Q: What does r2SCAN+rVV10 with HSE06 band edges give for a vacant Mg site in Mg₂BrCl₃ (R3̄m, #166) (Wyckoff position 3a (0, 0, 0))?
A: The zero-phonon energy for electron capture at a centre of charge -1 is 3.96 eV, the Franck–Condon relaxation energy on electron trapping by the -1 charge state is 1.60 eV, the ⟨ħω⟩ (e⁻ capture, initial q = -1) is 30 meV, the S (Huang–Rhys, lower bound) for e⁻ capture at q = -1 is 52.9, the classical barrier for nonradiative electron capture in the -1 charge state is 0.88 eV and the peak photon energy emitted if electron capture by the -1 charge state is radiative is 2.37 eV.

Task: estimate the r2SCAN+rVV10 with HSE06 band edges result for a vacant S site in SiS₂ (P2₁/c, #14) (4e (0.25, 0.14, 0.49)).
Answer: zero-phonon line for hole capture in charge state -1 3.57 eV, Franck–Condon relaxation energy on hole trapping by the -1 charge state 0.78 eV, average phonon energy for hole capture in charge state -1 37 meV, Huang–Rhys factor S (lower bound, hole capture, q = -1) 21.2, classical barrier for nonradiative hole capture in charge state -1 2.50 eV and emission peak energy for radiative hole capture in charge state -1 2.79 eV